Calculated properties

crystal  space group  theory  result
defect chalcopyrite ZnGa2Se4  I-4  PET-OMAD-S (machine-learned potential)  unit cell volume (14 atoms) 329.1 Å³
L10 NiFe  P4/mmm, No. 123  r²SCAN  volume of the conventional unit cell 22.32 Å³; number of formula units Z 1
GaAl4N2As3  I-4m2, No. 119  PBEsol  volume of the conventional unit cell (Z = 2) 335.4 Å³
BaReN2  P4/mmm, No. 123  r²SCAN  cell volume 67.48 Å³; number of formula units Z 1
Co  I-43m  MEAM (force field)  conventional cell volume (58 atoms) 648.3 Å³
LiBePO2F4  Fdd2, No. 43  r2SCAN0  unit cell volume (72 atoms) 1110 Å³; volume per atom 15.42 Å³
BaIrGe  P4/nmm  r²SCAN  volume of the unit cell 177.0 Å³; number of formula units Z 2
WVC2  R3m, No. 160  PBEsol  unit cell volume (hexagonal axes) 142.6 Å³; number of atoms in the cell 12
Lu3C2Sb  P63/mmc, No. 194  r²SCAN  unit-cell volume 222.0 Å³; number of formula units Z 2
MnFe2Co  R-3m, No. 166  MEAM (force field)  conventional cell volume (hexagonal axes) 141.1 Å³; number of formula units Z 3
NiThO  P4/mmm, No. 123  r²SCAN  unit cell volume 207.8 Å³; number of formula units Z 4; volume per atom 17.32 Å³
Bi2Cd  I4/mmm, No. 139  PBE+D3(BJ)  unit cell volume (Z = 2) 167.3 Å³
Pd5Ag2Se  I4mm, No. 107  HSE06  cell volume (16 atoms) 261.7 Å³; volume per atom 16.36 Å³
rock-salt LaP  Fm-3m  PBEsol  unit-cell volume (Z = 4) 213.9 Å³; volume per atom 26.74 Å³
NiCu3  C2/m, No. 12  r²SCAN  unit cell volume 88.98 Å³; number of formula units Z 2
MgBi2O4  C2/m  PBEsol  unit cell volume 198.1 Å³; number of atoms in the cell 14; volume per atom 14.15 Å³
CrIr2  I4/mmm  r²SCAN  unit cell volume (6 atoms) 82.68 Å³
Y5Si2As2  Cmce, No. 64  r²SCAN  conventional cell volume 848.9 Å³; number of formula units Z 4; volume per atom 23.58 Å³
SnSi2O6  C222, No. 21  MACE-MPA-0+D3(BJ) (machine-learned potential)  cell volume V 292.2 Å³; number of atoms in the cell 18
ZrTa4  Fmmm  r²SCAN  volume of the conventional unit cell 378.3 Å³; number of atoms in the cell 20
Ca4Au2AsP  P2/m, No. 10  PBEsol  volume of the unit cell 206.9 Å³; number of formula units Z 1; volume per atom 25.86 Å³
HgCd2S2Se  P3m1, No. 156  CHGNet 0.3.0 (machine-learned potential)  volume of the unit cell (6 atoms) 165.8 Å³
zinc-blende SnGe  -  PBE  volume of the conventional unit cell 239.0 Å³; number of formula units Z 4; volume per atom 29.87 Å³
PbSiS4  P-4m2, No. 115  LDA  unit-cell volume 134.4 Å³; number of formula units Z 1; volume per atom 22.39 Å³
Mg3ZnTe4  I-42m, No. 121  HSE06  volume of the unit cell 521.9 Å³; number of formula units Z 2; volume per atom 32.62 Å³
ordered Sn0.5Ge0.25Si0.25O2  Pm, No. 6  MACE-MPA-0 (machine-learned potential)  unit cell volume (12 atoms) 128.2 Å³
monoclinic lanthanum niobate  -  r²SCAN  unit cell volume (24 atoms) 335.0 Å³; volume per atom 13.96 Å³
molybdenum  -  HSE06  volume of the conventional unit cell 30.86 Å³; number of atoms in the cell 2; volume per atom 15.43 Å³
Pb6S5  C2/m, No. 12  r2SCAN+rVV10  cell volume V 600.8 Å³; number of atoms in the cell 22
Cd2Zn2S3Se  Amm2, No. 38  Stillinger-Weber (force field)  conventional cell volume 368.1 Å³; number of formula units Z 2
AgNi2Sn  Fm-3m, No. 225  LDA  cell volume V (Z = 4) 217.8 Å³
Ca2IrCu3  R-3m, No. 166  r²SCAN  conventional cell volume (hexagonal axes) 301.5 Å³; number of atoms in the cell 18